Calculated properties

## NaNd2IrO6 (P21/c)
r²SCAN results
Curie–Weiss temperature excluding 4f moments: 5.6 K